When MnPb2 (I4/mcm) (+3% shear strain between [110] and [001]) is calculated with DFT-r2SCAN, the lowest ω_opt(Γ) (< 0 if imaginary) is 46.23 cm⁻¹. We ran SOGGA on monoclinic Cu2CdSnS2Se2 (C2) (+1.5% biaxial strain in the (001) plane) and found that its lowest ω_opt(Γ) (< 0 if imaginary) is 50.24 cm⁻¹. We ran DFT-HSE06 on TiNbC (R3m) and found that its lowest ω_opt(Γ) (< 0 if imaginary) is 218.5 cm⁻¹. We ran DFT-r2SCAN on Ta2Nb2AsP3 (Pmm2) and found that its lowest ω_opt(Γ) (< 0 if imaginary) is 79.11 cm⁻¹. When hexagonal SrHOCl (P63mc) is calculated with DFT-r2SCAN, the lowest ω_opt(Γ) (< 0 if imaginary) is 48.11 cm⁻¹, the average high-frequency dielectric constant is 2.635, the long-wavelength index of refraction (isotropic average) is 1.623 and the extraordinary minus ordinary refractive index is -0.019. We ran PET-MAD-S 1.6+D3(BJ) (machine-learned potential) on tetragonal Rb3AuI2 (I4/mmm) and found that its lowest ω_opt(Γ) (< 0 if imaginary) is 16.34 cm⁻¹. We ran SevenNet-0 (machine-learned potential) on monoclinic Cs2Li2PtO4 (C2/m) and found that its lowest ω_opt(Γ) (< 0 if imaginary) is 38.81 cm⁻¹. We ran DFT-PBEsol on tetragonal BaO2 (I4/mmm) (+0.75% uniaxial strain along [110]) and found that its lowest ω_opt(Γ) (< 0 if imaginary) is 145.7 cm⁻¹. We ran DFT-r2SCAN on SrZn2Bi2 (P-3m1) and found that its lowest ω_opt(Γ) (< 0 if imaginary) is 29.80 cm⁻¹. When trigonal RbMoSeO6 (P312) is calculated with MACE-MPA-0 (machine-learned potential), the lowest ω_opt(Γ) (< 0 if imaginary) is -63.85 cm⁻¹. We ran DFT-PBEsol on rhombohedral SrAg4P2 (R-3m) and found that its lowest ω_opt(Γ) (< 0 if imaginary) is 53.04 cm⁻¹. We ran DFT-r2SCAN on monoclinic Ba3SrSi2S8 (C2) and found that its lowest ω_opt(Γ) (< 0 if imaginary) is 48.48 cm⁻¹, its average high-frequency dielectric constant is 4.310 and its long-wavelength index of refraction (isotropic average) is 2.076. When Ba2Mg2SiGe (Pmc21) is calculated with MACE-MPA-0 (machine-learned potential), the lowest ω_opt(Γ) (< 0 if imaginary) is 56.28 cm⁻¹. When Co2AlGe2 (P-3m1) (+2% biaxial strain in the (0001) plane, other dimensions held) is calculated with PET-OMat-S (machine-learned potential), the lowest ω_opt(Γ) (< 0 if imaginary) is 130.8 cm⁻¹. When tetragonal RbLiWO4 (I-4) is calculated with DFT-r2SCAN, the lowest ω_opt(Γ) (< 0 if imaginary) is 74.52 cm⁻¹, the average high-frequency dielectric constant is 2.452, the long-wavelength index of refraction (isotropic average) is 1.566 and the extraordinary minus ordinary refractive index is 0.006. We ran DFT-PBEsol on tetragonal HfPt6Ga (P4/mmm) and found that its lowest ω_opt(Γ) (< 0 if imaginary) is 73.10 cm⁻¹, its ρab (phonon-limited, 300 K) is 28.27 uOhm cm, its phonon-limited resistivity along the c axis at 300 K is 26.90 uOhm cm, its electron-phonon interaction constant lambda is 0.269 and its electron mean free path (EMFP) at 300 K is 6.983 nm.